formula, symmetry, case, theory, transition level above valence band (+1/0) [eV], transition level below conduction band (+1/0) [eV]
Hg2ZnS3, Cmc21, interstitial H, r2SCAN with HSE06 band edges, 1.25, 0.01